| Formula | Space group | Method | Result |
|---|---|---|---|
| ZrMgF6 | R-3 | HSE06 | cell volume V (hexagonal axes, 24 atoms) 382.7 Å³; volume per atom 15.94 Å³ |
| C17H12Cl2N2O2Pb | P-1 | r2SCAN+rVV10 | cell volume V 825.1 Å³; number of atoms in the cell 72 |
| Os5CrV6 | Immm | r²SCAN | cell volume V (Z = 2) 319.3 Å³ |
| SnTi3Ca24O32 | Pm-3m | r2SCANh | cell volume V (60 atoms) 838.2 Å³ |
| AlZn2Ti3 | P4/mmm | SevenNet-0 (machine-learned potential) | cell volume V (Z = 1) 93.25 Å³ |
| InY7O12 | Pm | PBEsol | cell volume V 250.3 Å³; number of atoms in the cell 20; volume per atom 12.52 Å³ |
| HgCu2GeSe2Te2 | Amm2 | GAM | cell volume V 919.8 Å³; number of atoms in the cell 32; volume per atom 28.74 Å³ |
| AgCuFe2O4 | P-6m2 | PBEsol | cell volume V 81.75 Å³; number of atoms in the cell 8 |
| Cu3Mg | I4/mmm | PBEsol | cell volume V (8 atoms) 102.3 Å³ |
| MnMoCo6Ga4 | I4/mmm | PBEsol | cell volume V 282.1 Å³; number of atoms in the cell 24 |
| RbCsI2 | R-3m | r2SCAN+rVV10 | cell volume V (hexagonal axes, 12 atoms) 629.5 Å³; volume per atom 52.46 Å³ |
| ZrHfO4 | Pmn21 | PBEsol | cell volume V 150.4 Å³; number of atoms in the cell 12 |